[hybrid DFT (HSE06)] InRhSbO6 in P-31c: calculated E_g^dir = 1.30 eV